DFT results

crystal & symmetry & theory & remark & formation energy [eV per atom] & expt. \\
\hline
Mn2AuSnS4 & I-42m & LDA & doubtful: it includes the strain energy of another functional's geometry & -0.26 & - \\
Si5CGe4 & Cm & r2SCAN & doubtful: it includes the strain energy of another functional's geometry & 0.19 & - \\
Mg7Ni2In2 & Immm & r2SCAN & - & -0.08 & - \\
CrB4 & Pnnm & r2SCAN & - & -0.27 & - \\
FeIr & Pm-3m & r2SCAN & - & -0.20 & - \\
PtS2 (platinum disulfide) & P63mc & LDA & doubtful: it includes the strain energy of another functional's geometry & -0.52 & PtS2 (P-3m1): formation enthalpy -108.8 kJ/mol \\
Sc3Rh5Pd2P2 & I4/mmm & r2SCAN & - & -0.99 & - \\
K2In2BiSb & Cm & r²SCAN+rVV10 & - & -0.46 & - \\
Sr3InCrO6 & R-3c & r²SCAN+U & - & -2.73 & - \\
MnHfO3 & R-3 & r2SCAN & - & -2.99 & - \\
NiPd2Cd4 & I4/mmm & PET-OMat-S (machine-learned potential) & - & -0.21 & - \\
Fe3BeSi2 & P-3m1 & r2SCAN & - & -0.21 & - \\
ZrW2O8 & P213 & SCAN & - & -2.65 & - \\
Cu2TcBr6 & R-3 & r²SCAN+rVV10 & - & -0.48 & - \\
Mo3FeB3 & Cmcm & r2SCAN & - & -0.44 & - \\
BeCN2 & I-4m2 & WC & doubtful: it includes the strain energy of another functional's geometry & -0.51 & - \\
LiBS2 (lithium metathioborate) & I-42d & r2SCAN & - & -0.92 & - \\
BaIrGeO6 & P312 & mBEEF & not the ground state & -1.73 & - \\
Au3Ag2Sn2 & C2/m & r2SCAN & doubtful: it includes the strain energy of another functional's geometry & 0.00 & - \\
KAuH3 & I4/mmm & r2SCAN & - & -0.24 & - \\
YZrN2 & R-3m & r2SCAN & - & -1.98 & - \\
V2Ir3Al & P4/mmm & r2SCAN & - & -0.72 & - \\
Sc2Sn2O5 & Pcca & r²SCAN+rVV10 & - & -2.74 & - \\
Ga2AlSb2As & Imm2 & PBEsol & - & -0.19 & - \\
Ti6Rh5Cu & Immm & r2SCAN & - & -0.67 & - \\
AlMo4N5 & Cm & r2SCAN & - & -0.54 & - \\
RbU(BO3)2 & R-3 & r²SCAN+U & - & -2.93 & - \\
CsLiO & Cmce & r²SCAN+rVV10 & - & -1.57 & - \\
VSn2Pt2Te10 & P-3m1 & rev-vdW-DF2 & - & -0.23 & - \\
MnAsSe3 & C2/m & r²SCAN+rVV10 & - & -0.39 & - \\
NaLiNb2Se4 & P-3m1 & PBEsol & - & -1.10 & - \\
Ta5GeB2 & I4/mcm & r2SCAN & - & -0.66 & - \\